formula; symmetry; case; measured; theory; remark; result
Fe4Rh2Pd5; #12; -; -; r2SCAN meta-GGA; -; magnetic moment 1.49 μB/atom
Hf3TaCN3; #47; -; -; DFT (PBEsol); -; lowest optical phonon at the zone centre (negative if imaginary) 89.05 cm⁻¹
BaSrPt8B2; #191; -; -; r2SCAN meta-GGA; -; "mean Bader charge (Ba) 1.33 e; mean Bader charge (Sr) 1.43 e; mean Bader charge (Pt) -0.43 e; mean Bader charge (B) 0.33 e"
CaSc2Ru; #123; -; -; DFT (PBEsol); -; formation energy -0.26 eV/atom
Cu3Au-type MnNi3; -; uniaxial [001] strain of +2%; unstrained MnNi3 (Cu3Au type (L1_2), Pm-3m): saturation moment per atom = 1.02 μB; HISS; doubtful: the run may have ended in a false, metastable or unconverged electronic or spin state; magnetic moment 1.49 μB/atom
SrYCuSe3; #63; free holes; -; r²SCAN with spin–orbit coupling; -; "highest power factor over relaxation time (300 K) 6.1 ×10¹⁰ W/(m K² s); highest power factor over relaxation time (600 K) 18 ×10¹⁰ W/(m K² s); highest power factor over relaxation time (900 K) 29 ×10¹⁰ W/(m K² s)"
La2ZrTaGe2; Immm; on the lattice of La2HfZrGe2; -; PET-OMat-S (machine-learned potential); -; lowest optical phonon at the zone centre (negative if imaginary) 70.44 cm⁻¹
MgY2; #139; +2.25% equibiaxial strain in (100); -; MEAM (force field); -; "energy relative to the unstrained cell 5.202 meV/atom; mean in-plane stress, positive in tension 1.270 GPa"
Rb3NaAu2As2; #6; -; -; HSE06 hybrid DFT; -; "theoretical least direct gap 1.43 eV; theoretical band gap with spin-orbit coupling 1.28 eV; theoretical least direct gap with spin-orbit coupling 1.37 eV"
CuTa2O6; P21/c; -; -; r2SCAN meta-GGA; -; bulk modulus 193 GPa
Ta5C3; #166; -; -; r2SCAN meta-GGA; -; formation energy -0.58 eV/atom
K2PdH3Cl; Amm2; -; -; SCAN; -; formation energy -0.74 eV/atom
CdIn2Se4; #121; -; -; r²SCAN+rVV10; -; "gap slope with pressure 12.0 meV/GPa; theoretical gap slope with log volume -0.42 eV; theoretical least direct gap slope with log volume -0.42 eV; hydrostatic bulk modulus 34.9 GPa"
Y2(CN2)NBr; #65; -; -; r2SCAN meta-GGA; -; electron effective mass 0.73 m_e
GeSi7C8; F-43m; -; -; vdW-DF2; -; formation energy -0.17 eV/atom
CaCuO2; #65; -; CaCuO2 (P4/mmm): band gap = 1.5 eV; HSE06 hybrid DFT; -; theoretical band gap 0.93 eV
Ga3AlP4; #215; Ga vacancy (V_Ga); -; r²SCAN with HSE06 band edges; -; "transition level above valence band (-2/-3) 1.42 eV; transition level below conduction band (-2/-3) 0.88 eV"
MgHg2Zn2Te5; #160; -; -; HSE06 hybrid DFT; -; theoretical band gap 1.03 eV
AgMg2InSe4; I-42m; -; -; r²SCAN and r²SCAN+rVV10; -; static dielectric constant 8.1
PtSbAs; #14; -; -; r2SCAN meta-GGA; -; "field gradient Vzz (Sb) 10.4 ×10²¹ V/m²; field gradient's asymmetry (Sb) 0.48; quadrupole coupling size (Sb) 137 MHz; highest NQR line (Sb) 39.4 MHz; field gradient Vzz (As) 6.32 ×10²¹ V/m²; field gradient's asymmetry (As) 0.32"
La2ZnPtO6; P21/c; Pt on La's site; -; r²SCAN with HSE06 band edges; further charges may be stable; "transition level above valence band (+1/-1) 1.46 eV; transition level below conduction band (+1/-1) 1.89 eV"
MgZnS2; #122; neutral Mg-on-Zn antisite defect (Mg_Zn), 32-atom supercell, referenced to the pure elements; -; vdW-DF3-opt2; -; formation energy -1.30 eV
LiTiO(AsO4); #62; -; -; r2SCAN meta-GGA; -; electron effective mass 8.70 m_e
ScTi3In3; #176; -; -; r2SCAN meta-GGA; -; volume 20.1 Å³/atom
CsCoZrSe3; #11; -; -; HSE06 hybrid DFT; -; theoretical least direct gap 1.15 eV
Ti(SO4)2; C2/m; -; -; r²SCAN+rVV10; -; "field gradient Vzz (Ti) 5.72 ×10²¹ V/m²; field gradient's asymmetry (Ti) 0.75; quadrupole coupling size (Ti) 34.2 MHz; highest NQR line (Ti) 6.89 MHz; field gradient Vzz (S) -5.12 ×10²¹ V/m²; field gradient's asymmetry (S) 0.16"
niocalite (Ca7NbSi4O17F); -; O vacancy (V_O), Wyckoff position 2a at (0.64, 0.27, 0.18), chemical potentials most favourable to the defect; -; r²SCAN with HSE06 band edges; further charges may be stable; "formation energy with Fermi level at valence band top (charge +2) -5.25 eV; formation energy with Fermi level at valence band top (charge +1) -1.91 eV; formation energy with Fermi level at valence band top (charge 0) 2.42 eV"
VFeIrPt; Pmmm; Os substituting for Fe, 1 in 8; -; OFR2; doubtful: it includes the strain energy of another functional's geometry; substitution energy 0.47 eV
Pd8AuSn6; R-3; neutral Sn vacancy, 30-atom cell; -; DFT-LDA; -; density of states within about 0.4 eV of the Fermi level 0.427 states/eV per atom
CdIn2S4; Fd-3m; -; -; r2SCAN meta-GGA; -; distance to the next valence band 0.00 eV
SrCa3Hf4O12; Pm; Al on Hf's site, site 2c at 0.99 0.25 0.46; -; r²SCAN with HSE06 band edges; further charges may be stable; "transition level above valence band (0/-1) 1.28 eV; transition level below conduction band (0/-1) 4.79 eV"
TaMn12; #42; -; -; r2SCAN meta-GGA; -; "field gradient Vzz (Ta) 3.91 ×10²¹ V/m²; field gradient's asymmetry (Ta) 0.65; quadrupole coupling size (Ta) 300 MHz; highest NQR line (Ta) 61.4 MHz"